Q: What does r2SCAN meta-GGA give for Bi2NdNi2 [P4/nmm] (remark: 4f moments left out)?
A: The net moment is 0.00 μB per formula unit.